[r2SCAN+D3(BJ)] SnPtTa4Te12 (P-1): unit cell volume (18 atoms) = 504.5 Å³, volume per atom = 28.03 Å³
[PBEsol] In3AlSbP2As (No. 46): unit cell volume (32 atoms) = 859.3 Å³
[PET-OMat-S (machine-learned potential)] Co3RhCu4Al8 (No. 44): unit cell volume (32 atoms) = 409.2 Å³
[PBE] TaSiC2 (P3m1): unit cell volume = 50.23 Å³, number of formula units Z = 1, volume per atom = 12.56 Å³
[r2SCAN] FeZn12 (No. 204): unit cell volume (Z = 2) = 377.4 Å³
[PBEsol] TaVCo6 (No. 187): unit cell volume = 88.77 Å³, number of atoms in the cell = 8, volume per atom = 11.10 Å³
[PBEsol] Sn3PbSe4 (No. 221): unit cell volume = 215.6 Å³, number of formula units Z = 1
[r2SCAN] half-Heusler LiGaSn (F-43m): unit cell volume = 253.2 Å³, number of formula units Z = 4, volume per atom = 21.10 Å³
[PET-OMAD-S (machine-learned potential)] NaAgO (No. 139): unit cell volume (Z = 8) = 408.9 Å³
[r2SCAN+rVV10] barium hexafluorophosphate (No. 115): unit cell volume (15 atoms) = 220.8 Å³, volume per atom = 14.72 Å³
[r2SCAN+rVV10] Ba2Np3Se8 (C2/m): unit cell volume (Z = 2) = 890.2 Å³
[PBEsol] delta-titanium hydride: unit cell volume = 83.80 Å³, number of atoms in the cell = 12, volume per atom = 6.983 Å³